Computed values

wurtzite gallium(III) nitride (space group P63mc, #186), pair made of a gallium interstitial and carbon substituting for nitrogen / HSE06 hybrid DFT (remark: the host may rearrange around C_N(+3)) / binding energy (Fermi level at the valence band maximum, isolated defects minus complex) 1.11 eV
ordered Hf0.5Zr0.5O2 (space group Pc, #7), pair made of yttrium substituting for zirconium and tantalum substituting for hafnium, ordered alloy structure / r2SCAN meta-GGA (remark: some electrons of Ta_Hf–Y_Zr(-4) may be the host's own; some electrons of Ta_Hf(-3) may be the host's own) / binding energy ((Ta(Hf)–Y(Zr))^{-4} from Ta(Hf)^{-3} + Y(Zr)^{-1}, isolated defects minus complex) -0.27 eV
zinc-blende indium(III) phosphide (space group F-43m, #216), pair made of tin substituting for indium and a phosphorus-on-indium antisite defect / HSE06 hybrid DFT / binding energy (Fermi level at the valence band maximum, isolated defects minus complex) -0.58 eV / binding energy (Fermi level in the middle of the gap, isolated defects minus complex) -0.44 eV / binding energy (Fermi level at the conduction band minimum, isolated defects minus complex) 0.28 eV / binding energy (neutral pair from neutral constituents, isolated defects minus complex) 0.28 eV
rock-salt magnesia, pair made of titanium substituting for magnesium and boron substituting for magnesium / HSE06 hybrid DFT (remark: B_Mg–Ti_Mg can rearrange into a lower defect) / binding energy ((B(Mg)–Ti(Mg))^{+3} from B(Mg)^{+1} + Ti(Mg)^{+2}, isolated defects minus complex) 0.08 eV / binding energy ((B(Mg)–Ti(Mg))^{+2} from B(Mg)^{+1} + Ti(Mg)^{+1}, isolated defects minus complex) 0.12 eV / binding energy ((B(Mg)–Ti(Mg))^{+1} from B(Mg)^{+1} + Ti(Mg)^{0}, isolated defects minus complex) 0.19 eV / binding energy ((B(Mg)–Ti(Mg))^{0} from B(Mg)^{0} + Ti(Mg)^{0}, isolated defects minus complex) 0.16 eV / binding energy ((B(Mg)–Ti(Mg))^{-1} from B(Mg)^{-1} + Ti(Mg)^{0}, isolated defects minus complex) 0.60 eV
boron nitride (BN) (space group F-43m, #216), pair made of a nitrogen monovacancy and carbon substituting for boron / HSE06 hybrid DFT (remark: C_B–v_N(-2) can rearrange into a lower defect; the host may rearrange around C_B–v_N(-2); C_B–v_N can rearrange into a lower defect; v_N can rearrange into a lower defect) / binding energy ((C(B)–V(N))^{-2} from C(B)^{-1} + V(N)^{-1}, isolated defects minus complex) 3.54 eV
monoclinic ZrO2 (space group P21/c), C on O's site next to Ca on Zr's site / PBE0 (remark: the host may rearrange around C_O–Ca_Zr(+1)) / binding energy ((C(O)–Ca(Zr))^{+1} from C(O)^{+3} + Ca(Zr)^{-2}, isolated defects minus complex) 1.82 eV
diamond cubic Si (space group Fd-3m), Ge on Si's site next to interstitial Na / r2SCAN meta-GGA / binding energy ((Ge(Si)–Na(i))^{+1} from Ge(Si)^{0} + Na(i)^{+1}, isolated defects minus complex) 0.06 eV
InGaZnO4 (space group P2/m), N on O's site next to W on In's site, an ordered alloy / r2SCAN meta-GGA (remark: N_O–W_In(+5) is lower with its parts further apart; the host may rearrange around N_O–W_In(+5); N_O–W_In(+5) may not be converged; the host may rearrange around N_O(+2); W_In(+3) may not be converged) / binding energy ((N(O)–W(In))^{+5} from N(O)^{+2} + W(In)^{+3}, isolated defects minus complex) -0.64 eV